Calculated properties

## HfSnO4 (#13)
HSE06 with spin-orbit coupling results
DOS effective mass of electrons in the n region: 0.52 m_e
theoretical minimum direct gap minus fundamental gap: 0.05 eV